Computed values

Within r2SCAN+U, BiCo(PO₄)₂ (P3̄m1) is found to have a Co quadrupolar coupling magnitude of 233 MHz, a position of the highest-frequency peak in the cobalt NQR spectrum of 49.9 MHz, a phosphorus electric field gradient (Vzz) of -2.09 ×10²¹ V/m² and a quadrupole asymmetry parameter for phosphorus of 0.02.
NbPd₆In (P4/mmm) was studied in DFT-r2SCAN, where its In quadrupolar coupling magnitude equals 22.9 MHz and its position of the highest-frequency peak in the indium NQR spectrum equals 3.82 MHz.
Within DFT-r2SCAN, CoInGa₂ (Cmcm) is found to have an In quadrupolar coupling magnitude of 355 MHz, a position of the highest-frequency peak in the indium NQR spectrum of 56.9 MHz, a gallium electric field gradient (Vzz) of 5.81 ×10²¹ V/m², a quadrupole asymmetry parameter for gallium of 0.63, a Ga quadrupolar coupling magnitude of 24.0 MHz and a position of the highest-frequency peak in the gallium NQR spectrum of 12.8 MHz.
Within DFT-r2SCAN, barium tetrahydroaluminate (R3̄m) is found to have an Al quadrupolar coupling magnitude of 2.17 MHz and a position of the highest-frequency peak in the aluminum NQR spectrum of 0.652 MHz.
Within DFT-r2SCAN, LaSc₅Al₃ (P6₃/mcm) is found to have an Al quadrupolar coupling magnitude of 2.55 MHz and a position of the highest-frequency peak in the aluminum NQR spectrum of 0.678 MHz.
K₂CaCdSb₂ (P4̄m2) was studied in r2SCAN+rVV10, where its Sb quadrupolar coupling magnitude equals 344 MHz and its position of the highest-frequency peak in the antimony NQR spectrum equals 95.8 MHz.
TaIrPd (Cmcm) was studied in DFT-r2SCAN, where its Pd quadrupolar coupling magnitude equals 118 MHz and its position of the highest-frequency peak in the palladium NQR spectrum equals 32.5 MHz.
Within DFT-r2SCAN, CoPd₄Pt₄ (I4/mmm) is found to have a Pd quadrupolar coupling magnitude of 20.0 MHz and a position of the highest-frequency peak in the palladium NQR spectrum of 6.01 MHz.
BaCuPuSe₃ (Cmcm) was studied in r2SCAN+rVV10, where its Cu quadrupolar coupling magnitude equals 6.84 MHz and its position of the highest-frequency peak in the copper NQR spectrum equals 3.59 MHz.